Q: What does r2SCAN+U give for Sr4Cu2O7 (P4/mbm)?
A: The volume of the unit cell is 374.4 Å³ and the number of atoms in the cell is 26.

Task: estimate the r2SCAN+rVV10 result for Sn3La4 (No. 220).
Answer: volume of the unit cell 939.1 Å³, number of atoms in the cell 28 and volume per atom 33.54 Å³

Q: What does r2SCAN+U give for MoFe3NiO8 (No. 8)?
A: The volume of the unit cell (Z = 2) is 302.6 Å³.

Task: estimate the PET-OMATPES (a learned potential that was trained on r2SCAN), at its own relaxed structure and not DFT's result for strontianite (SrCO3) (Pnma).
Answer: volume of the unit cell (20 atoms) 258.2 Å³

Q: What does r2SCAN+rVV10 give for OsSbS (P21/c)?
A: The volume of the unit cell is 221.9 Å³ and the number of formula units Z is 4.

Q: What does SevenNet-l3i5+D3(BJ) (machine-learned potential) give for Nb2O5 (No. 10)?
A: The volume of the unit cell is 99.92 Å³, the number of formula units Z is 1 and the volume per atom is 14.27 Å³.

Task: estimate the r2SCAN+rVV10 result for BaGeC (No. 71).
Answer: volume of the unit cell (Z = 16) 1169 Å³

Task: estimate the DFT-r2SCAN result for PdBaGe (No. 198).
Answer: volume of the unit cell (Z = 4) 315.4 Å³ and volume per atom 26.28 Å³

Task: estimate the PET-OMat-S (machine-learned potential) result for Ti3MoCuNi (I4/mmm).
Answer: volume of the unit cell (24 atoms) 352.4 Å³

Q: What does DFT-r2SCAN give for ordered PdTeSe0.5S0.5 (No. 6)?
A: The volume of the unit cell (6 atoms) is 130.3 Å³ and the volume per atom is 21.71 Å³.

Task: estimate the PET-MAD-S 1.6 (machine-learned potential) result for ordered Sc0.25Ga0.25Al0.5N (No. 111).
Answer: volume of the unit cell 93.09 Å³ and number of atoms in the cell 8

Q: What does DFT-r2SCAN give for Ca6LiNa2N3Te3 (No. 12)?
A: The volume of the unit cell (30 atoms) is 647.2 Å³.

Task: estimate the r2SCAN+rVV10 result for Au4YP2F (No. 6).
Answer: volume of the unit cell (Z = 9) 1305 Å³

Task: estimate the r2SCAN+rVV10 result for Sc2PdLi6O7 (No. 2).
Answer: volume of the unit cell 166.6 Å³ and number of formula units Z 1

Task: estimate the DFT-r2SCAN result for YPdAu2 (Pmmn).
Answer: volume of the unit cell (8 atoms) 150.5 Å³ and volume per atom 18.81 Å³

Q: What does PET-OMat-S (machine-learned potential) give for AuPdSc2 (No. 123)?
A: The volume of the unit cell (Z = 4) is 303.9 Å³.